AcFe9Si4 [I4/mcm]
functional: DFT-r2SCAN
E_f: -0.3 eV atom⁻¹

Mo5CoRh6 [Immm]
functional: r2SCAN with spin–orbit coupling
μ_orb of Co (spins ∥ a): 0.081 Bohr magnetons

FeNi [Fd-3m], (100) face
functional: DFT-PBEsol
surface formation energy: 2.7 J m⁻²

Hf2Ru3Sb2 [R3m]
functional: r2SCAN with spin–orbit coupling
remark: The undoped crystal's own electrons and holes change the coefficient by 10 μV/K or more up to 10¹⁸ per cm³ at 600 K and up to 10¹⁹ at 900 K, and the second set's often at heavier doping and lower temperature too. Those values hang on the gap, and on giving electrons and holes the same relaxation time. HSE06 gives these bands a gap of 1.05 eV
S (undoped, τ ∝ 1/DOS, 600 K): 546 μV K⁻¹
S (undoped, τ ∝ 1/DOS, 900 K): 364 μV K⁻¹